Simulation summary

According to DFT-r2SCAN, ThPtSi in I4₁md, No. 109 has a unit-cell volume of 256.3 Å³ and a number of formula units Z of 4.
According to DFT-PBEsol, Cu₂CdSnO₄ in C2/m, No. 12 has a conventional cell volume (Z = 2) of 222.8 Å³.